{"compound": "AlNiTaW", "space_group": "F-43m", "method": "GGA-PBEsol", "volume of the conventional unit cell [Å³]": 234.9, "number of formula units Z": 4, "volume per atom [Å³]": 14.68}
{"compound": "Cs4NNaPbS3", "space_group": "P-1", "method": "r²SCAN", "unit-cell volume (Z = 8) [Å³]": 2881}
{"compound": "C3Ge7", "space_group": "Cm", "method": "r²SCAN", "cell volume V [Å³]": 319.4, "number of atoms in the cell": 20, "volume per atom [Å³]": 15.97}
{"compound": "Cr2CuNiO6", "space_group": "R3", "method": "r2SCAN+U", "cell volume (hexagonal axes) [Å³]": 285.6, "number of atoms in the cell": 30, "volume per atom [Å³]": 9.520}
{"compound": "S2Zr", "space_group": "P42/nmc", "method": "AM05", "unit cell volume (Z = 2) [Å³]": 120.3}
{"compound": "Tb3OsO7", "space_group": "Cmcm", "method": "r²SCAN", "conventional cell volume [Å³]": 568.0, "number of formula units Z": 4}
{"compound": "HfMoCN", "space_group": "Pmn21", "method": "BEEF-vdW", "unit cell volume (8 atoms) [Å³]": 92.64}
{"compound": "HfTi3N4", "space_group": "C2/m", "method": "r²SCAN", "unit cell volume [Å³]": 161.5, "number of atoms in the cell": 16, "volume per atom [Å³]": 10.09}
{"compound": "A-type O3Pr2", "space_group": "P-3m1", "method": "HSEsol", "volume of the unit cell [Å³]": 77.50, "number of atoms in the cell": 5}
{"compound": "Ca2In3O8Sc", "space_group": "Cm", "method": "PBE0-1/3", "unit cell volume [Å³]": 344.1, "number of formula units Z": 2}
{"compound": "Ca8Ni", "space_group": "P-6m2", "method": "r²SCAN", "volume of the conventional unit cell (Z = 2) [Å³]": 698.8}
{"compound": "AuI", "space_group": "P42/ncm", "method": "r2SCAN+D4", "unit cell volume (8 atoms) [Å³]": 262.7}
{"compound": "LaPd4Si2", "space_group": "P42/mnm", "method": "r²SCAN", "unit cell volume (Z = 2) [Å³]": 238.3}
{"compound": "Al2BaO6Pb", "space_group": "P4/mmm", "method": "MACE-MPA-0 (machine-learned potential)", "cell volume V (10 atoms) [Å³]": 118.4}
{"compound": "O6Pb2TiZr", "space_group": "P4mm", "method": "r²SCAN", "volume of the conventional unit cell [Å³]": 137.9, "number of atoms in the cell": 10, "volume per atom [Å³]": 13.79}
{"compound": "MgMo2Pt", "space_group": "F-43m", "method": "r²SCAN", "unit cell volume (Z = 4) [Å³]": 249.9}